## Na2PO3 in C2/m
Boltzmann equation in r2SCAN results
⟨Γ/ω⟩ (phonon BTE, r2SCAN, 300 K): 8.10 %